crystal; symmetry; method; nearest neighbours (Pt–Pt) [Å]; nearest neighbours (Y–Pt) [Å]
Pt6Y5; Cmmm; r2SCAN meta-GGA; 2.56; 2.89